First-principles data

Q: What does r2SCAN meta-GGA give for W4Fe3 in P6/mmm?
A: The cell volume is 96.67 Å³ and the number of atoms in the cell is 7.

Q: What does r2SCAN+U give for monoclinic CrPO$_2$ in P2/c?
A: The cell volume is 89.12 Å³, the number of atoms in the cell is 8 and the volume per atom is 11.14 Å³.

Q: What does HISS give for orthorhombic Zr$_4$SnGe in Imma?
A: The cell volume is 514.4 Å³ and the number of atoms in the cell is 24.

Q: What does r2SCAN+rVV10 give for tetragonal LiPd$_2$ScTe$_2$ in P$\bar{4}$m2?
A: The cell volume (6 atoms) is 125.3 Å³.